DFT results

TaWSe2S2 [P-6m2] by GGA-PBE → ΔE_f -0.8 eV per atom